DFT results

HfSTe (F-43m) by mTASK => calculated band gap 0.5 eV